Task: estimate the r²SCAN result for K2TiF6 (P-3m1).
Answer: vibrational entropy (50 K) 27.9 J/(mol K), vibrational entropy (100 K) 87.3 J/(mol K), vibrational entropy (200 K) 185.4 J/(mol K), vibrational entropy (298 K) 257.4 J/(mol K), vibrational entropy (600 K) 400.5 J/(mol K) and vibrational entropy (1000 K) 512.1 J/(mol K)

Task: estimate the r²SCAN result for NbW6Mo (P4/mmm, No. 123).
Answer: energy above hull 9 meV/atom, cohesive energy 7.52 eV/atom, states at Fermi level 0.35 per eV per atom, unenhanced Sommerfeld coefficient 6.48 mJ/(mol K²), density 16.66 g/cm³ and formation energy with spin-orbit coupling -0.029 eV/atom

Task: estimate the r²SCAN+rVV10 result for Ba2LaYSe4 (P2/m, No. 10).
Answer: energy above hull 28 meV/atom, cohesive energy 5.23 eV/atom, states at Fermi level 0.40 per eV per atom, unenhanced Sommerfeld coefficient 7.60 mJ/(mol K²) and density 5.65 g/cm³

Task: estimate the r²SCAN result for GaAlO3 (Pna21, No. 33).
Answer: vibrational entropy (50 K) 2.5 J/(mol K), vibrational entropy (100 K) 12.5 J/(mol K), vibrational entropy (200 K) 42.0 J/(mol K), vibrational entropy (298 K) 71.5 J/(mol K), vibrational entropy (600 K) 142.0 J/(mol K) and vibrational entropy (1000 K) 201.5 J/(mol K)

Task: estimate the r²SCAN result for Rb2CuV2O4(PO4)2 (P21/c, No. 14).
Answer: isochoric heat capacity (50 K) 84 J/(mol K), isochoric heat capacity (100 K) 165 J/(mol K), isochoric heat capacity (200 K) 270 J/(mol K), isochoric heat capacity (298 K) 331 J/(mol K), isochoric heat capacity (600 K) 418 J/(mol K) and isochoric heat capacity (1000 K) 450 J/(mol K)

Q: What does r²SCAN give for HoRh2B2C (I4/mmm)?
A: The energy above hull is 3 meV/atom, the states at Fermi level is 0.33 per eV per atom, the unenhanced Sommerfeld coefficient is 4.68 mJ/(mol K²) and the density is 9.21 g/cm³.

Q: What does PBEsol+DMFT give for HfPtNiZn (F-43m, No. 216) ((111) biaxial strain, ε = +1%)?
A: The electronic heat capacity coefficient γ is 6.256 mJ/(mol K²).

Task: estimate the r²SCAN result for Sc4PtAu2Zn (R-3m, No. 166).
Answer: energy above hull 3 meV/atom, cohesive energy 4.64 eV/atom, states at Fermi level 0.58 per eV per atom, unenhanced Sommerfeld coefficient 11.04 mJ/(mol K²), density 9.22 g/cm³ and formation energy with spin-orbit coupling -0.887 eV/atom

Task: estimate the PBEsol+DMFT result for Co3Cu4 (R3m, No. 160).
Answer: electronic heat capacity coefficient γ 58.982 mJ/(mol K²)

Task: estimate the r²SCAN result for Na3Ga(HPO4)(PO4)(OH) (C2/m, No. 12).
Answer: isochoric heat capacity (50 K) 46 J/(mol K), isochoric heat capacity (100 K) 121 J/(mol K), isochoric heat capacity (200 K) 216 J/(mol K), isochoric heat capacity (298 K) 274 J/(mol K), isochoric heat capacity (600 K) 355 J/(mol K) and isochoric heat capacity (1000 K) 389 J/(mol K)

Q: What does r²SCAN+rVV10 give for AgVP2Se6 (P1, No. 1)?
A: The vibrational entropy (50 K) is 57 J/(mol K), the vibrational entropy (100 K) is 141 J/(mol K), the vibrational entropy (200 K) is 268 J/(mol K), the vibrational entropy (298 K) is 355 J/(mol K), the vibrational entropy (600 K) is 521 J/(mol K) and the vibrational entropy (1000 K) is 647 J/(mol K).

Q: What does r²SCAN give for Pt9ZnGa2 (P4/mmm, No. 123)?
A: The energy above hull is 18 meV/atom, the cohesive energy is 5.28 eV/atom, the states at Fermi level is 0.74 per eV per atom, the unenhanced Sommerfeld coefficient is 21.1 mJ/(mol K²), the density is 18.24 g/cm³ and the formation energy with spin-orbit coupling is -0.393 eV/atom.